{"compound": "Zr2BN", "space_group": "Cmcm", "system": "interstitial F", "method": "r²SCAN", "binding energy of one added F atom [eV]": 1.85, "volume that one added F atom takes up [Å³]": 10.2, "change of the cell's net moment with one F atom added [μB]": 0.00}